Calculated properties

- Ca<sub>2</sub>Ru<sub>2</sub>As<sub>2</sub>N [No. 12]: r²SCAN real relative permittivity (n² − k²) at 633 nm -0.46, imaginary permittivity ε″ at 633 nm 14
- Ca<sub>2</sub>PdN [No. 63]: r²SCAN real relative permittivity (n² − k²) at 633 nm 5.7, imaginary permittivity ε″ at 633 nm 11
- La<sub>8</sub>Zn<sub>2</sub>Al [No. 12]: r²SCAN real relative permittivity (n² − k²) at 633 nm -11, imaginary permittivity ε″ at 633 nm 24
- MgAu<sub>2</sub>ZnGa [No. 156]: r²SCAN real relative permittivity (n² − k²) at 633 nm -3.1, imaginary permittivity ε″ at 633 nm 26
- La<sub>2</sub>NiGa [No. 11]: r²SCAN real relative permittivity (n² − k²) at 633 nm -2.0, imaginary permittivity ε″ at 633 nm 18
- Sr<sub>2</sub>Cu<sub>3</sub>Ga<sub>2</sub> [No. 12]: r²SCAN real relative permittivity (n² − k²) at 633 nm -4.3, imaginary permittivity ε″ at 633 nm 13
- CaCu3Zn2 [P6/mmm]: r²SCAN real relative permittivity (n² − k²) at 633 nm -15, imaginary permittivity ε″ at 633 nm 6.2
- Sc<sub>3</sub>Zr<sub>2</sub>Si<sub>3</sub> [No. 193]: r²SCAN real relative permittivity (n² − k²) at 633 nm 4.8, imaginary permittivity ε″ at 633 nm 18
- Ru<sub>5</sub>Al<sub>4</sub>Ge [No. 123]: r²SCAN imaginary permittivity ε″ at 633 nm 4.0
- TbCu2Si2 [I4/mmm]: r²SCAN real relative permittivity (n² − k²) at 633 nm -0.48, imaginary permittivity ε″ at 633 nm 20
- Sr<sub>2</sub>Au<sub>4</sub>ZnSn<sub>3</sub> [No. 115]: r²SCAN real relative permittivity (n² − k²) at 633 nm -3.3, imaginary permittivity ε″ at 633 nm 20
- ScNi<sub>2</sub>Al<sub>3</sub> [No. 191]: r²SCAN real relative permittivity (n² − k²) at 633 nm 0.58, imaginary permittivity ε″ at 633 nm 12